1. Sc₄Mg₃S₈ (space group No. 12): r2SCAN elastic tensor component C46 -0.1 GPa
2. V₂ScO₆ (space group No. 8): r²SCAN+U elastic tensor component C44 20.8 GPa, elastic tensor component C55 74.3 GPa, elastic tensor component C66 40.1 GPa, elastic tensor component C15 7.6 GPa, elastic tensor component C25 -33.3 GPa, elastic tensor component C35 -28.6 GPa
3. cubic VSrO₃ (space group No. 221): r²SCAN+U elastic tensor component C11 305 GPa, elastic tensor component C12 138 GPa, elastic tensor component C44 116 GPa
4. FeLaN₃ (space group No. 12): r2SCAN elastic tensor component C46 -2.4 GPa
5. Ti₃CS₃ (space group No. 11): r2SCAN elastic tensor component C44 72.4 GPa, elastic tensor component C55 59.0 GPa, elastic tensor component C66 73.3 GPa, elastic tensor component C15 0.1 GPa, elastic tensor component C25 0.5 GPa, elastic tensor component C35 1.7 GPa
6. Al₂Ga₂Mn₃ (space group No. 12): r2SCAN elastic tensor component C44 84.3 GPa, elastic tensor component C55 63.4 GPa, elastic tensor component C66 100 GPa, elastic tensor component C15 -17.7 GPa, elastic tensor component C25 11.0 GPa, elastic tensor component C35 3.4 GPa
7. HgMg₃O₄ (space group No. 31): r2SCAN elastic tensor component C44 36.0 GPa, elastic tensor component C55 37.0 GPa, elastic tensor component C66 35.6 GPa
8. Ga₄Au₃Sr₂Si₂ (space group No. 65): r2SCAN elastic tensor component C44 30.2 GPa, elastic tensor component C55 32.6 GPa, elastic tensor component C66 43.7 GPa
9. Cr₂Ti₃SbP₆O₂₄ (space group No. 1): r²SCAN+U elastic tensor component C11 123 GPa, elastic tensor component C12 55.5 GPa, elastic tensor component C13 62.3 GPa, elastic tensor component C22 142 GPa, elastic tensor component C23 66.4 GPa, elastic tensor component C33 164 GPa
10. Mo₂Ta₃Ti (space group No. 123): r2SCAN elastic tensor component C11 342 GPa, elastic tensor component C12 123 GPa, elastic tensor component C13 145 GPa, elastic tensor component C33 284 GPa, elastic tensor component C44 49.9 GPa, elastic tensor component C66 46.1 GPa
11. ZrScY₂P₄ (space group No. 10): r2SCAN elastic tensor component C44 89.8 GPa, elastic tensor component C55 89.6 GPa, elastic tensor component C66 72.7 GPa, elastic tensor component C15 -22.9 GPa, elastic tensor component C25 22.6 GPa, elastic tensor component C35 -0.6 GPa
12. In₂Zn₃Pd₄ (space group No. 12): r2SCAN elastic tensor component C11 198 GPa, elastic tensor component C12 124 GPa, elastic tensor component C13 101 GPa, elastic tensor component C22 156 GPa, elastic tensor component C23 119 GPa, elastic tensor component C33 170 GPa